Calculated properties

Calculations on a neutral nickel monovacancy in RhCoNiAl in I-4m2 (32-atom cell) with r²SCAN yield a mean outward displacement of first-shell atoms from the defect site of -0.004 Å and a largest atomic shift in the host crystal of 0.028 Å.
With r2SCAN+U, we obtain for CaMn2SbO4 in C2/c a Mn–O nearest-neighbor distance of 2.08 Å, a Sb–O nearest-neighbor distance of 2.29 Å and a Ca–O nearest-neighbor distance of 2.35 Å.
Calculations on Hf4RhAu in P4/mmm with rev-vdW-DF2 yield a DOS within ~0.4 eV of E$_F$ of 0.607 states/eV per atom.
With r²SCAN, we obtain for BaPdZnGa in Cm a computed E$_{gap}$ of 0.00 eV.
Calculations on Ca$_4$CdTl$_3$ in I4/mmm with the Boltzmann equation for a metal (on r2SCAN's electron-phonon coupling, with PBEsol's spin-orbit correction) yield a conduction-electron mean free path at 300 K calculated with r2SCAN plus any correction for spin-orbit interaction of 5.5 nm, a phonon-limited electrical resistivity at 300 K (r2SCAN, including any spin-orbit correction) of 35.41 micro-ohm cm, a 300 K resistivity of 8-nm-wide square nanowires from r2SCAN, corrected for spin-orbit interaction where applicable of 39.7 micro-ohm cm, a τ$_{Drude}$ (300 K, r2SCAN, SOC-corrected where applicable) of 6.5 fs, an electrical resistivity anisotropy ratio (max/min) of 1.33 and an electrical resistivity due to phonon scattering at 300 K along the least resistive direction of 29.49 micro-ohm cm.
Calculations on a Ti$_5$Si$_3$/Si (110) Schottky contact, with segregated Y with r²SCAN yield a specific interface energy γ$_i$ of 0.10 J/m².
With r2SCAN+rVV10, we obtain for C$_{11}$H$_{17}$NO$_6$ in P2$_1$ a hole effective mass m$_h$* at 2° from [001] of 23 m₀ and a hole effective mass at 2° from the a* axis of 40 m₀.
Calculations on interstitial H in Cu2HgSnSe3S in Cm (in the growth that favours it most) with r2SCAN with HSE06 band edges yield a ΔH$_f$ (E$_F$ = E$_{VBM}$ + E$_g$/2) of 1.07 eV.
With r²SCAN, we obtain for ScBiS in P4/nmm a ΔH$_f$ of -1.06 eV/atom.
Calculations on Y$_2$Se$_3$S in P1 with r²SCAN yield an arithmetic mean of the Voigt and Reuss shear moduli of 26.77 GPa, a polycrystalline Young's modulus (Hill) of 70.79 GPa, an energy relative to the composition-weighted average of YS$_2$ and YSe$_2$ in their C2/m forms of 18.96 meV/atom, a ν$_{VRH}$ of 0.322, a speed of sound (longitudinal, polycrystalline) of 4.602 km s⁻¹ and a shear sound speed (polycrystalline) of 2.358 km s⁻¹.
With r²SCAN, we obtain for Si3Se4 in Pbam (remark: doubtful: it relaxed to a cell whose proportions differ from the given one's by over 8%) a ΔH$_f$ of -0.07 eV/atom.
With MGGAC, we obtain for GaPSiTe in P3m1 a computed E$_{gap}$ of 0.92 eV.